Simulation summary

ZnHfF6 (Fm-3m); r²SCAN; unit cell volume (32 atoms): 517.4 Å³
InH2F (P4/mmm); GGA-PBE; conventional cell volume: 63.60 Å³; number of atoms in the cell: 4; volume per atom: 15.90 Å³
Ta5Sb4 (I4/m); r2SCAN+rVV10; cell volume V: 374.2 Å³; number of formula units Z: 2; volume per atom: 20.79 Å³
Hf5Fe4Ge (P4/mmm); DFT-LDA; volume of the conventional unit cell (10 atoms): 151.1 Å³
CsPuSnTe3 (P21/m); r2SCAN+rVV10; volume of the unit cell (Z = 2): 495.2 Å³; volume per atom: 41.27 Å³
MoOsB4 (Pnma); r²SCAN; unit cell volume (24 atoms): 220.3 Å³
MnP-type palladium monogermanide; PET-OMATPES (a learned potential that was trained on r2SCAN), at its own relaxed structure and not DFT's; unit cell volume (Z = 4): 129.2 Å³; volume per atom: 16.15 Å³
Al5Ni (P-3m1); r²SCAN; cell volume: 87.99 Å³; number of formula units Z: 1
Cd3MgSeTe3 (R3m); GGA-PBEsol; unit-cell volume (hexagonal axes, 24 atoms): 775.0 Å³
MnPaC2 (P4/nmm); r²SCAN; volume of the conventional unit cell (8 atoms): 94.64 Å³
Al5PAsSb3 (Imm2); PET-OMAD-S (machine-learned potential); unit cell volume (20 atoms): 517.6 Å³; volume per atom: 25.88 Å³
rock-salt vanadium(III) nitride; r²SCAN; cell volume (Z = 4): 69.22 Å³